DFT results

1. BaYAgTe3 [Cmcm]: r2SCAN+rVV10 and r2SCAN frequency ω of the strongest infrared-active mode 118 cm-1, intensity of the strongest IR band 371 km/mol, ΣI_IR 1119 km/mol, largest ωLO among the polar modes 180 cm-1